We ran r2SCAN on YNiSiN (P4/nmm) and found that its optical dielectric constant (real part, 633 nm) is 4.1 and its imaginary part of the dielectric function at 633 nm is 4.7. We ran r2SCAN on Zr8C2N (#12) and found that its plasma energy ħω_p is 2.55 eV, its vF,rms is 2.75 ×10⁵ m/s, its ρ·λ is 22.3 ×10⁻¹⁶ Ω m², its ωp,min is 2.25 eV, its maximum Drude plasma frequency is 2.94 eV and its resistivity–mean free path product along the best axis is 17.7 ×10⁻¹⁶ Ω m². We ran r2SCAN+rVV10 on germanium-tellurium-sulfur glass (42 at.% Ge, 20 at.% Te and 38 at.% S) (remark: a learned potential made the glass) and found that its phonon heat capacity Cv(100 K) in the harmonic approximation is 0.228 J g⁻¹ K⁻¹, its phonon heat capacity Cv(150 K) in the harmonic approximation is 0.281 J g⁻¹ K⁻¹, its phonon heat capacity Cv(200 K) in the harmonic approximation is 0.310 J g⁻¹ K⁻¹, its phonon heat capacity Cv(250 K) in the harmonic approximation is 0.327 J g⁻¹ K⁻¹, its phonon heat capacity Cv(300 K) in the harmonic approximation is 0.338 J g⁻¹ K⁻¹ and its phonon heat capacity Cv(400 K) in the harmonic approximation is 0.349 J g⁻¹ K⁻¹. When the (11-20) surface of LiLuTe2 (P-3m1) (4.2 Å film) is calculated with HSE06, the surface electron affinity χ is 3.62 eV.